crystal, symmetry, theory, remark, result
USn₂Cl₈, C2/m, r2SCAN+rVV10, -, volume of the conventional unit cell 665.5 Å³; number of formula units Z 2; volume per atom 30.25 Å³
Pt3S4TeSe, Cm, r2SCAN+D3(BJ), -, unit cell volume 371.7 Å³; number of atoms in the cell 18
Sc₂ZrGaN, P4/mmm, GGA-PBEsol, -, cell volume V 82.32 Å³; number of formula units Z 1
Pb₂SeTe, Fd3̄m, LDA, -, unit cell volume (64 atoms) 1943 Å³
GaB₅N₄As₂, Amm2, PBE+D3(BJ), -, cell volume 300.3 Å³; number of formula units Z 2
Be₂CuAlTe₄, I4̄2m, r2SCAN+SOC, -, unit cell volume (16 atoms) 400.2 Å³; volume per atom 25.01 Å³
AgCu₅P, P4/mmm, GGA-PBEsol, -, cell volume (7 atoms) 91.55 Å³
Ti2IrCo, R-3m, MACE-MPA-0 (machine-learned potential), -, "unit cell volume (hexagonal axes, Z = 3) 172.6 Å³"
Ag₂ClI, P4mm, GFN1-xTB (tight binding), doubtful: it relaxed to a cell whose proportions differ from the given one's by over 8%, unit cell volume 103.8 Å³; number of formula units Z 1
Rh₃CuAl₂, P4/mmm, MACE-MPA-0 (machine-learned potential), -, unit-cell volume (6 atoms) 80.33 Å³
Sr₃CaSi₈, R32, RPBE, -, "cell volume (hexagonal axes, 36 atoms) 856.8 Å³"
Li2FeSiO4, I-4, r2SCAN+U, -, cell volume (16 atoms) 167.2 Å³
Pb₃Si₃N₈, Pm, GGA-PBEsol, -, conventional cell volume 193.6 Å³; number of atoms in the cell 14
ZrV₅, Cmmm, BEEF-vdW, -, volume of the conventional unit cell (12 atoms) 180.5 Å³
Zn₆S₅Se, R3m, Stillinger-Weber (force field), -, volume of the conventional unit cell (hexagonal axes) 731.7 Å³; number of formula units Z 3; volume per atom 20.32 Å³
Sn₅Si₃, P4̄m2, GFN1-xTB (tight binding), -, unit cell volume 230.3 Å³; number of atoms in the cell 8